Simulation summary

compound	space group	functional	result
La3Te4	#220	r2SCAN	density 6.71 g/cm^3; formation energy ΔEcp relative to the most competing phases 15 meV per atom; energy of cohesion 4.84 eV/atom; DOS at EF 0.92 per eV per atom
MgCuGe2O6	#15	r²SCAN+U	magnetization M 0.0 μB/atom